Simulation summary

compound; space group; theory; total spin moment [μB per formula unit]
Co₂O₂(SO₄)·3H₂O; P-1, triclinic; r2SCAN+rVV10; 0.00